Calculated properties

Calculations on Ba11InAs9 (space group Iba2, orthorhombic) with r²SCAN+rVV10 yield an atomic volume of 33.6 Å³/atom.